| formula | symmetry | functional | result |
|---|---|---|---|
| Pb2Sn2S3Se | R-3m | SevenNet-0 (machine-learned potential) | unit cell volume (hexagonal axes) 642.5 Å³; number of formula units Z 3 |
| VPtPd2Si4 | Pm | DFT (PBE) | cell volume (8 atoms) 118.3 Å³; volume per atom 14.79 Å³ |
| BaB2O4 | C2/c | r2SCAN+rVV10 | unit-cell volume 386.1 Å³; number of formula units Z 4 |
| Fr4Na4Te3Se | I4mm | HSE06 hybrid DFT | unit cell volume 966.3 Å³; number of formula units Z 2 |
| alpha-quartz GeO2 | - | PET-OMat-S (machine-learned potential) | volume of the conventional unit cell (Z = 3) 129.5 Å³ |
| tongbaite (Cr3C2) | - | vdW-DF2 | volume of the conventional unit cell (Z = 4) 185.6 Å³ |
| V5Ru4Co | P4/mmm | r2SCAN meta-GGA | unit-cell volume (Z = 1) 132.3 Å³ |
| Ag3F13 | P-1 | DFT (PBE) | volume of the conventional unit cell (16 atoms) 280.6 Å³ |
| CaCuSi | P-6m2 | r2SCAN meta-GGA | unit cell volume 60.06 Å³; number of atoms in the cell 3; volume per atom 20.02 Å³ |
| Cs3AsS3 | R3m | r2SCAN meta-GGA | cell volume V (hexagonal axes) 749.0 Å³; number of formula units Z 3; volume per atom 35.67 Å³ |
| Zn2SnO4 | P4122 | r2SCAN meta-GGA | unit cell volume 324.2 Å³; number of atoms in the cell 28; volume per atom 11.58 Å³ |
| CaHfO3 | C2/m | r2SCAN meta-GGA | unit cell volume 280.8 Å³; number of formula units Z 4 |
| MgCdO2 | P-4m2 | MACE-MPA-0 (machine-learned potential) | unit cell volume (4 atoms) 57.85 Å³ |
| BeZnS2 | Pna21 | HSE06 hybrid DFT | cell volume 270.5 Å³; number of formula units Z 4 |
| RbTl(SeO4)2 | P321 | r2SCAN meta-GGA | cell volume V 201.4 Å³; number of formula units Z 1 |
| LiCa2MnH6 | Fm-3m | r2SCAN meta-GGA | cell volume V 360.4 Å³; number of atoms in the cell 40 |
| Ba2EuO4 | I4/mmm | r2SCAN meta-GGA | cell volume V (14 atoms) 258.0 Å³ |
| YRh2Si2 | I4/mmm | SCAN | cell volume 159.9 Å³; number of formula units Z 2 |
| LiScSeTe | R3m | HSE06 hybrid DFT | unit cell volume (hexagonal axes, Z = 3) 351.8 Å³; volume per atom 29.32 Å³ |
| Y2CuSb | Amm2 | r2SCAN meta-GGA | unit cell volume (Z = 2) 196.9 Å³ |
| InGa3PSb3 | P3m1 | DFT (PBEsol) | unit cell volume (8 atoms) 222.3 Å³ |
| Th2Pd | I4/mcm | DFT (PBE) | cell volume (12 atoms) 321.0 Å³ |
| SrCaAu2As2 | P-3m1 | r2SCAN meta-GGA | unit cell volume 141.2 Å³; number of formula units Z 1 |
| Ru3Ni2GeSi4 | Amm2 | DFT (PBEsol) | unit-cell volume 242.4 Å³; number of atoms in the cell 20 |
| MgHgSe2 | Cm | DFT (PBEsol) | unit cell volume (16 atoms) 440.4 Å³ |
| Pd8SiGe3 | I4mm | DFT (PBEsol) | cell volume 358.7 Å³; number of formula units Z 2 |
| NpB2C | R-3m | r2SCAN meta-GGA | unit cell volume (hexagonal axes, 36 atoms) 409.3 Å³ |
| PbGe3 | P-4m2 | PET-OMat-S (machine-learned potential) | volume of the conventional unit cell 114.2 Å³; number of atoms in the cell 4 |
| MgSnSeO6 | P312 | r2SCAN+D3(BJ) | unit cell volume (Z = 1) 98.11 Å³ |
| Cs2Pt | Pnma | DFT (PBE) | unit cell volume (12 atoms) 504.2 Å³ |
| LuAu4 | I4/m | r2SCAN meta-GGA | unit cell volume (Z = 2) 185.4 Å³ |
| LuIr2Be2 | I4/mmm | r2SCAN meta-GGA | unit cell volume (10 atoms) 145.1 Å³; volume per atom 14.51 Å³ |